First-principles data

Within r2SCAN+U, ZrVO4 (C2/m) is found to have an elastic constant (C46) of -9.1 GPa.
Within DFT (r2SCAN), Y2FeZnC (P4/mmm) is found to have a mean interband ε2 from 800 to 2500 nm of 22.
HfSeTe (I212121) was studied in hybrid DFT (HSE06), where its onset of strong absorption (10 per μm) equals 2.609 eV, its reflectance at 589 nm equals 21.62 %, its refractive index at 589 nm equals 2.738, its extinction coefficient at 589 nm equals 0.001, its refractive index at 193 nm equals 1.922 and its extinction coefficient at 193 nm equals 1.379.
Within DFT (r2SCAN), V4InC2P (P-6m2) is found to have a calculated band gap of 0.00 eV.
In3O4F (Cc) was studied in hybrid DFT (HSE06), where its calculated least direct gap equals 2.71 eV and its calculated band gap with spin-orbit coupling equals 2.71 eV.
Within DFT (r2SCAN), LSO (LSO) (T/K = 600) is found to have a lattice thermal conductivity (a) of 2.1 W/(m K), a lattice thermal conductivity (b) of 2.0 W/(m K) and a lattice thermal conductivity (c) of 1.9 W/(m K).
La3Ni2Ir7 (R-3m) was studied in DFT (r2SCAN), where its absorption of a small sphere in water (400 to 700 nm) equals 12 μm²/μm³ and its absorption of a small sphere in water (700 to 1350 nm) equals 2.9 μm²/μm³.
Within r2SCAN+rVV10, rhombohedral Sb(0001) grown on cubic Mg2Ge(111) (remark: this method failed a lab check: work of separation) is found to have a work of separation of 0.703 J/m².
Ag4Au4Ga (I4/mmm) was studied in DFT (r2SCAN), where its states at the Fermi level per eV per atom of its element (Ag 4d) equals 0.049, its states at the Fermi level per eV per atom of its element (Au 5d) equals 0.075, its states at the Fermi level per eV per atom of its element (Ga 4s) equals 0.12 and its states at the Fermi level per eV per atom of its element (Ga 4p) equals 0.49.
Within DFT (r2SCAN), La2Ir4ZnGe3 (P-4m2) is found to have an elastic constant (C11) of 201 GPa, an elastic constant (C12) of 145 GPa, an elastic constant (C13) of 127 GPa, an elastic constant (C33) of 218 GPa, an elastic constant (C44) of 55.4 GPa and an elastic constant (C66) of 45.9 GPa.
Within DFT (r2SCAN), Gd16Ir4In4O (F-43m) is found to have an electrons per atom (filled shells, Gd 5d) of 2.1, a band centre from the Fermi level (filled shells, Gd 5d) of -1.81 eV, an electrons per atom (filled shells, Gd 4f) of 7.0, a band centre from the Fermi level (filled shells, Gd 4f) of -5.36 eV, an electrons per atom (filled shells, Ir 5d) of 8.0 and a band centre from the Fermi level (filled shells, Ir 5d) of -2.74 eV.
Within DFT (r2SCAN), CaLaAgSi3 (Fmmm) is found to have a superconducting temperature at other mu star (0.10) of 2.5 K and a superconducting temperature at other mu star (0.16) of 0.78 K.